Computed values

crystal & symmetry & functional & remark & result \\
\hline
TiV2C2 & Immm & r2SCAN & - & cell volume V (10 atoms) 110.5 Å³; volume per atom 11.05 Å³ \\
cubic AgK$_2$SbCl$_6$ & - & PET-MAD-S 1.6+D3(BJ) (machine-learned potential) & - & unit cell volume 1161 Å³; number of atoms in the cell 40 \\
tetragonal MoPO5 & P4/n, No. 85 & PET-OMat-S (machine-learned potential) & - & volume of the unit cell 180.4 Å³; number of formula units Z 2; volume per atom 12.88 Å³ \\
PdLi$_2$At$_6$ & P-31m, no. 162 & r2SCAN+rVV10 & - & volume of the unit cell (Z = 1) 312.9 Å³ \\
IrZnSr$_3$O$_6$ & C2/c, no. 15 & r2SCAN & - & unit-cell volume 599.3 Å³; number of atoms in the cell 44 \\
YSi2 & P6/mmm & r2SCAN+D3(BJ)+SOC & - & cell volume V 56.33 Å³; number of formula units Z 1; volume per atom 18.78 Å³ \\
SnKCsF$_6$ & P312, no. 149 & PBEsol & - & unit cell volume 202.5 Å³; number of atoms in the cell 9; volume per atom 22.50 Å³ \\
Al$_{13}$Fe$_2$ & P-1, no. 2 & r2SCAN & - & cell volume V (15 atoms) 223.4 Å³ \\
Ga$_2$Pt$_2$ScY & P-3m1, no. 164 & r2SCAN & - & cell volume V (6 atoms) 111.1 Å³ \\
Ru5CoAl4 & P4/mmm & BEEF-vdW & doubtful & unit cell volume (10 atoms) 134.7 Å³ \\
shandite-type Sn$_2$Co$_3$S$_2$ & - & PBEsol & - & cell volume (hexagonal axes, Z = 3) 314.8 Å³ \\
weberite-type NbTb$_3$O$_7$ & - & r2SCAN & - & unit cell volume (44 atoms) 591.8 Å³ \\
SnHg$_2$Cu$_2$O$_5$ & R-3m, no. 166 & r2SCAN+rVV10 & - & unit cell volume (hexagonal axes, Z = 3) 412.2 Å³ \\
ZnLi$_2$GeTe$_4$ & I-4, no. 82 & PET-OMat-S (machine-learned potential) & - & cell volume (16 atoms) 491.2 Å³ \\
BaSi5 & P6/mmm & PBEsol & - & volume of the unit cell (6 atoms) 114.1 Å³ \\
Li6PO5F & F-43m & SOGGA & - & cell volume (52 atoms) 533.9 Å³ \\
TaVC2 & P4/mmm & LDA & - & volume of the conventional unit cell 39.53 Å³; number of formula units Z 1; volume per atom 9.882 Å³ \\
ScWSi & P-62m & r2SCAN & - & volume of the conventional unit cell (9 atoms) 150.8 Å³ \\
LiLa2AuO2Te2 & P-4m2 & r2SCAN & - & unit cell volume 174.2 Å³; number of formula units Z 1; volume per atom 21.78 Å³ \\
NbTaNa$_2$O$_6$ & R-3, no. 148 & MACE-MPA-0+D3(BJ) (machine-learned potential) & - & cell volume V (hexagonal axes) 361.4 Å³; number of formula units Z 3 \\
V$_4$Sr$_4$O$_{11}$ & Pm, no. 6 & r2SCAN+U+rVV10 & - & unit-cell volume 234.1 Å³; number of atoms in the cell 19 \\
Zn$_2$Ag$_2$Y & I4/mmm, no. 139 & SG4 & - & volume of the unit cell (Z = 2) 187.1 Å³ \\
Al$_4$Rh$_5$Zr & P4/mmm, no. 123 & r2SCAN & - & unit-cell volume 140.5 Å³; number of atoms in the cell 10 \\
FePt4Zn & P4/mmm & PBEsol & - & cell volume V (Z = 1) 84.74 Å³ \\
PaHo$_2$Rb$_2$Se$_6$ & C2/m, no. 12 & r2SCAN+rVV10 & - & unit-cell volume 718.1 Å³; number of formula units Z 2 \\
MnMg$_2$As$_2$ & Ibam, no. 72 & PBE & - & volume of the conventional unit cell 387.8 Å³; number of atoms in the cell 20 \\
H-phase Ti$_2$CS & - & vdW-DF2 & - & volume of the conventional unit cell 107.0 Å³; number of atoms in the cell 8 \\
VAgO$_4$ & C2/c, no. 15 & r2SCAN+U & - & cell volume (Z = 4) 342.7 Å³ \\
hcp Tc & P63/mmc & revTPSS & - & cell volume (2 atoms) 28.16 Å³ \\
AuMnV$_6$Tb$_2$ & P4mm, no. 99 & PBE & - & unit cell volume (Z = 1) 175.6 Å³ \\
SnNi$_2$Te$_2$ & P6$_3$/mmc, no. 194 & r2SCAN & - & unit cell volume 213.5 Å³; number of atoms in the cell 10; volume per atom 21.35 Å³ \\
Fe3Co4Pt3 & P3m1 & MACE-MPA-0 (machine-learned potential) & - & unit cell volume 130.9 Å³; number of atoms in the cell 10 \\